Computed values

Calculations on stannite-type CdCu₂SiTe₄ with DFT (PBEsol) yield a cell volume of 439.1 Å³ and a number of formula units Z of 2.

With r²SCAN+D3(BJ), we obtain for monoclinic Bi₂S₃ (space group #14) a cell volume of 508.5 Å³ and a number of atoms in the cell of 20.

With DFT (PBEsol), we obtain for YAgOS (space group R-3m) a cell volume (hexagonal axes, Z = 6) of 403.4 Å³.

Calculations on hexagonal N₂WZr (space group #174) with DFT (PBEsol) yield a cell volume of 137.4 Å³ and a number of formula units Z of 3.

Calculations on monoclinic BiNbZr₃ (space group #12) with DFT (PBEsol) yield a cell volume of 439.7 Å³ and a number of atoms in the cell of 20.

Calculations on D019 CdMg₃ with r2SCAN meta-GGA yield a cell volume of 169.7 Å³, a number of formula units Z of 2 and a volume per atom of 21.21 Å³.

With r²SCAN+rVV10, we obtain for orthorhombic BaIO₂Sb (space group #63) a cell volume (Z = 4) of 483.0 Å³.

With TM, we obtain for orthorhombic Ge₂Sn (space group #44) a cell volume (Z = 4) of 314.5 Å³.